Simulation summary

With r²SCAN, we obtain for Cu<sub>5</sub>Au<sub>3</sub>Te [P4/nmm, no. 129] a unit cell volume of 276.5 Å³, a number of atoms in the cell of 18 and a volume per atom of 15.36 Å³.
Calculations on SnAs<sub>2</sub>Te<sub>4</sub> [Cmcm, no. 63] with r²SCAN+rVV10 yield a unit cell volume (Z = 4) of 817.6 Å³.
With PET-MAD-S 1.6 (machine-learned potential), we obtain for alpha-caesium chloride [Pm-3m, no. 221] a unit cell volume (Z = 1) of 70.93 Å³.
Calculations on HfNi<sub>6</sub>Ge<sub>4</sub> [P-6m2, no. 187] with r²SCAN yield a unit cell volume (11 atoms) of 142.6 Å³ and a volume per atom of 12.96 Å³.